DFT results

Crystal & Space group & System & Method & Remark & Result \\
\hline
orthorhombic Ba$_{2}$ZnAs$_{2}$(010)/cubic Ca$_{3}$SnO(110) stack, coincidence cell 2 & - & - & r²SCAN+rVV10 & - & work of separation 0.758 J/m²; shortest distance across 2.84 Å; interface dipole -0.276 eV \\
intermetallic V$_{5}$Cr$_{4}$Au & P4/mmm & - & r²SCAN with spin–orbit coupling & - & orbital moments (spins along c, Au) 0.005 μB; orbital moments (spins along a, Au) 0.011 μB \\
CaO$_{8}$P$_{2}$SnSr & P2$_{1}$/m & - & r²SCAN & - & field gradient Vzz (Sr) -4.66 ×10²¹ V/m²; field gradient's asymmetry (Sr) 0.53; quadrupole coupling size (Sr) 34.3 MHz; highest NQR line (Sr) 5.59 MHz; field gradient Vzz (Ca) -2.17 ×10²¹ V/m²; field gradient's asymmetry (Ca) 0.84 \\
Hf3Ni7 & P-1 & - & r²SCAN & - & electrons per atom (filled shells, Hf 5d) 3.2; band centre from the Fermi level (filled shells, Hf 5d) -2.97 eV; electrons per atom (filled shells, Ni 3d) 8.8; band centre from the Fermi level (filled shells, Ni 3d) -2.13 eV \\
thallium magnesium manganese fluoride Tl$_{4}$Mg$_{3}$MnF$_{12}$ & Im$\bar{3}$m & - & r²SCAN+U shifted to the HSE06 gap & - & onset of direct absorption at 10 per μm 5.85 eV; direct absorption at 589 nm 0.00 per μm; efficiency of an ideal solar cell 0.5 μm thick by direct absorption 0.0 % \\
CsMnI3 & P63/mmc & - & r²SCAN+U+rVV10 & - & mean on site force constant (Cs) 13 N/m; mean on site force constant (Mn) 56 N/m; mean on site force constant (I) 44 N/m \\
cesium lithium molybdenum fluoride Cs$_{2}$LiMoF$_{6}$ & Fm$\bar{3}$m & - & r²SCAN+U & - & Neel temperature 0.18 K; mean field temperature 0.57 K; Curie Weiss temperature -1.7 K \\
Ag2NiCl4 & Cmmm & - & r²SCAN+U shifted to the HSE06 gap & - & refractive index at long wavelengths 1.90; electronic permittivity 3.62; refractive index at 589 nm 1.94; birefringence at long wavelengths 0.014; birefringence at 589 nm 0.016; Abbe number 30 \\
Mg3Cu2In & P4/mmm & - & r²SCAN & - & density 4.921 g/cm³; mean distance to the nearest neighbour 2.767 Å; shortest distance from In to its first shell of neighbours 3.098 Å \\
intermetallic PdAuPtSn$_{2}$ & P3m1 & fixed PdAuNiSn$_{2}$ cell & PBEsol & - & lowest optical phonon at the zone centre (negative if imaginary) 60.96 cm⁻¹ \\
indium tin telluride In$_{2}$SnTe & I$\bar{4}$2d & (0 0 1)-oriented surface, terminated by a half layer of In over SnTe, from the bulk band edges & HSE06 & - & surface electron affinity 4.2 eV \\
cesium nickel bromide CsNiBr$_{3}$ & P6$_{3}$/mmc & (11$\bar{2}$0)-oriented surface, terminated by a half layer of CsNiBr over Br & r²SCAN+U+rVV10 & - & surface energy 0.4 J/m2 \\
Ba2TcSe4 & I4/mmm & - & vdW-DF3-opt2 & - & density of states within about 0.2 eV of the Fermi level 0.658 states/eV per atom \\
yttrium tin fluoride YSnF$_{7}$ & P2$_{1}$/c & 600 K & r²SCAN & - & frequency below which heat is carried in 100 nm grains (50%) 48 cm-1; frequency below which heat is carried in 100 nm grains (90%) 226 cm-1 \\
AsLaO$_{4}$ & I4$_{1}$/amd & biaxially strained by -3% in the (001) plane, cell otherwise fixed & MACE-MPA-0+D3(BJ) (machine-learned potential) & - & energy relative to the unstrained cell 23.30 meV/atom; mean in-plane stress, positive in tension -9.021 GPa \\
C16H14Cl2O2 & P-1 & - & r²SCAN+rVV10 & - & mean Bader charge (C) 0.12 e; mean Bader charge (H) 0.06 e; mean Bader charge (O) -1.11 e; mean Bader charge (Cl) -0.26 e \\
YAcFe2O6 & Cm & - & r²SCAN+U shifted to the HSE06 gap & - & refractive index at 589 nm (along b) 2.27; refractive index at 589 nm (at 67° from c) 2.28; refractive index at 589 nm (at 22° from a) 2.30 \\
As$_{2}$FeO$_{7}$Rb & P$\bar{1}$ & - & HSE06 & - & calculated least direct gap 4.23 eV \\
bismuth sulfide BiS$_{2}$ & C2/m & $\mathrm{Br_{S}}$, atomic position 4i: 0.16, 0, 0.84 & HSE06 & - & transition level above valence band (+1/-1) 1.30 eV; transition level below conduction band (+1/-1) 0.40 eV \\
Tl3AsSe4 & Pnma & - & r²SCAN+rVV10 & - & electron mass (along c) 0.83 m_e; electron mass (along b) 1.0 m_e; electron mass (along a) 1.3 m_e \\
manganese cobalt boride MnCoB$_{2}$ & P2$_{1}$/m & - & r²SCAN & - & elastic constant (C44) 189 GPa; elastic constant (C55) 130 GPa; elastic constant (C66) 205 GPa; elastic constant (C15) 17.5 GPa; elastic constant (C25) 2.5 GPa; elastic constant (C35) 24.4 GPa \\
Cl3FeRb & No. 15 & - & r²SCAN+U & - & elastic constant (C44) 0.7 GPa; elastic constant (C55) 1.8 GPa; elastic constant (C66) 5.6 GPa; elastic constant (C15) 0.1 GPa; elastic constant (C25) 0.8 GPa; elastic constant (C35) 3.6 GPa \\
Br$_{8}$HgI$_{2}$ & C2/m & - & r²SCAN+rVV10 & - & field gradient Vzz (I) -107 ×10²¹ V/m²; field gradient's asymmetry (I) 0.09; quadrupole coupling size (I) 1777 MHz; highest NQR line (I) 532 MHz \\
yttrium molybdenum oxide Y$_{3}$MoO$_{6}$ & R$\bar{3}$ & - & WC & doubtful: it includes the strain energy of another functional's geometry & energy of formation -3.3 eV/atom \\